DFT results

Compound, Space group, Method, Energy offset between the first and second valence bands [eV]
Ca3Li2MgN6Si2, C2/m, DFT (r2SCAN), 0.16
KNbO8P2, P2_1/c, DFT (r2SCAN), 0.00